First-principles data

tetragonal Al5Co2Ta in #139 by TPSS => DOS near E_F (about ±0.2 eV) 0.194 states/eV per atom
hexagonal SnGaTi4N2 in #187 by WC => DOS near E_F (about ±0.2 eV) 0.552 states/eV per atom
ZrHfGe2Sb2 in P4mm by HISS => DOS near E_F (about ±0.2 eV) 0.270 states/eV per atom
orthorhombic BiSc4Te3 in #47 by WC => DOS near E_F (about ±0.2 eV) 0.702 states/eV per atom
tetragonal SnSc2BaO6 in #123 by r2SCAN => DOS near E_F (about ±0.2 eV) 0.602 states/eV per atom
orthorhombic Co4La2Ge3As in #38 by r2SCAN => DOS near E_F (about ±0.2 eV) 0.587 states/eV per atom, spin polarization near E_F -0.49 %, highest spin moment of any atom 0.991 μ_B
TaSe2 in R-3m, +1.6% biaxial strain in the (0001) plane by LDA => DOS near E_F (about ±0.2 eV) 0.612 states/eV per atom, average v_F 4.450 10⁵ m/s
cubic RhPt3 in #221 by WC => DOS near E_F (about ±0.2 eV) 1.836 states/eV per atom, average v_F 3.126 10⁵ m/s